## Rb$_3$TeO$_3$F$_3$ (space group #146)
r²SCAN results
field gradient Vzz (F): 13.4 ×10²¹ V/m²
field gradient's asymmetry (F): 0.02